{"formula": "Al1 Ga4 Lu1 P6", "sg": "P3m1", "xc": "r²SCAN", "volume of the conventional unit cell (12 atoms) [Å³]": 259.3}
{"formula": "Ba1 Ca3 Sr2", "sg": "P4/mmm", "xc": "PBEsol+D3(BJ)", "volume of the conventional unit cell [Å³]": 264.6, "number of atoms in the cell": 6, "volume per atom [Å³]": 44.10}
{"formula": "A15 V3Pt", "sg": "Pm-3n", "xc": "MACE-MPA-0 (machine-learned potential)", "volume of the conventional unit cell (8 atoms) [Å³]": 111.1}
{"formula": "Cu1 F6 In1 Li2", "sg": "R3", "xc": "HSE", "volume of the conventional unit cell (hexagonal axes, 30 atoms) [Å³]": 348.6}
{"formula": "Ge1 Li2 Pb1 S4", "sg": "I-42m", "xc": "optB88-vdW", "volume of the conventional unit cell (Z = 2) [Å³]": 337.8, "volume per atom [Å³]": 21.11}
{"formula": "Ca3 Ni4 Zn4", "sg": "I-43m", "xc": "r²SCAN", "volume of the conventional unit cell [Å³]": 393.8, "number of atoms in the cell": 22, "volume per atom [Å³]": 17.90}
{"formula": "epsilon-InSe", "sg": "P-6m2", "xc": "PBE+D3(BJ)", "volume of the conventional unit cell (Z = 4) [Å³]": 234.6, "volume per atom [Å³]": 29.32}
{"formula": "Bi1 S2 Sb1", "sg": "P3m1", "xc": "PBE+D3(BJ)", "volume of the conventional unit cell [Å³]": 313.0, "number of formula units Z": 3}